DFT results

| formula | theory | remark | result |
|---|---|---|---|
| P6/mmm YB₂ (101̄0) grown on P6₃/mmc CrSb (101̄0), fit 2 | r²SCAN+rVV10 | - | work of separation 2.49 J/m²; shortest distance across 2.08 Å; contact potential 0.113 eV |
| P4/nmm BaHfN2(001) on P63/mmc CuAlO2(10-10) | r²SCAN+rVV10 | - | work of separation 0.465 J/m²; shortest distance across 3.12 Å; interface dipole -1.33 eV |
| P4₂/mnm GeO₂ (100) grown on P4/nmm LaOF (001) | r²SCAN+rVV10 | - | work of separation 1.46 J/m²; shortest distance across 1.88 Å; interface dipole 1.85 eV |
| I4̄2d AgAlS₂ (101) grown on Fm3̄m CaF₂ (111) | r²SCAN+rVV10 | - | work of separation 0.784 J/m²; shortest distance across 1.72 Å; interface dipole 1.83 eV |
| P2/c ScTaO4(110) on Pnma K2SO4(010) | r²SCAN+rVV10 | - | work of separation 0.761 J/m²; shortest distance across 2.19 Å; interface dipole 0.724 eV |
| Im3̄m Li (100) grown on Fm3̄m ZrC (100) | r²SCAN+rVV10 | - | work of separation 1.61 J/m²; shortest distance across 2.06 Å; contact potential -1.08 eV |
| I4/mmm TiAl3(112) on Fm-3m SrO(100) | r²SCAN+rVV10 | this method failed a lab check: work of separation | work of separation 1.13 J/m² |
| Im-3m Ta(110) on Pnnm NiSb2(110) | r²SCAN+rVV10 | - | work of separation 3.41 J/m²; shortest distance across 2.56 Å; contact potential 0.19 eV |
| I41/amd SrCu2O2(101) on I-42d CuGaS2(101) | r²SCAN+rVV10 | - | work of separation 1.55 J/m²; shortest distance across 1.85 Å; interface dipole -2.67 eV |
| Fd3̄m Si (110) grown on Fd3̄m La₂Hf₂O₇ (110) | r²SCAN+rVV10 | - | work of separation 1.34 J/m²; shortest distance across 1.72 Å; interface dipole 2.06 eV |
| Fm3̄m KH (110) grown on Imma Ca₃GeO (121) | r²SCAN+rVV10 | - | work of separation 0.74 J/m²; shortest distance across 2.24 Å; interface dipole -1.38 eV |
| Pm3̄m BaZrO₃ (100) grown on P4/nmm BaZrN₂ (001) | r²SCAN+rVV10 | - | work of separation 2.92 J/m²; shortest distance across 2.21 Å; interface dipole 2.08 eV |